Simulation summary

PbGe2 in Cm by PET-OMat-S (machine-learned potential) => unit cell volume 360.2 Å³, number of atoms in the cell 12
monoclinic Sr5Ga2 in C2/c by r²SCAN => unit cell volume (Z = 4) 1137 Å³, volume per atom 40.59 Å³
rhombohedral NaDyS2 in R-3m by r2SCAN+rVV10 => unit cell volume (hexagonal axes) 266.5 Å³, number of atoms in the cell 12
tetragonal LiCu3Cl4 in I-42m by PBEsol => unit cell volume (16 atoms) 306.1 Å³
hexagonal NbCo3 in P63mc by BLYP => unit cell volume 309.1 Å³, number of formula units Z 6
hexagonal GaS by PBE+D3(BJ) => unit cell volume 172.5 Å³, number of atoms in the cell 8
rhombohedral Rb2CuInI6 in R3 by r2SCAN+rVV10 => unit cell volume (hexagonal axes, Z = 3) 1190 Å³, volume per atom 39.68 Å³
fluorite CdF2 by PET-OMat-S (machine-learned potential) => unit cell volume 165.6 Å³, number of atoms in the cell 12
orthorhombic BaMgGa3 in F222 by LDA => unit cell volume (20 atoms) 447.2 Å³, volume per atom 22.36 Å³
monoclinic Au2GaBr6 in C2/c by r2SCAN+rVV10 => unit cell volume 1289 Å³, number of atoms in the cell 36
monoclinic HfTi2Pd4As4 in Pm by r²SCAN => unit cell volume 189.1 Å³, number of atoms in the cell 11, volume per atom 17.19 Å³
triclinic C15H11ClO2 in P-1 by r2SCAN+rVV10 => unit cell volume 551.0 Å³, number of atoms in the cell 58
orthorhombic W3Rh5 in Amm2 by PET-OMat-S (machine-learned potential) => unit cell volume 234.6 Å³, number of formula units Z 2, volume per atom 14.66 Å³
hexagonal LaZnGe in P63/mmc by PBEsol => unit cell volume (6 atoms) 134.0 Å³, volume per atom 22.34 Å³
triclinic LiNpO2(AsO4) in P-1 by r²SCAN => unit cell volume 257.0 Å³, number of atoms in the cell 18
cubic PtO2 in Pa-3 by r²SCAN => unit cell volume 120.0 Å³, number of formula units Z 4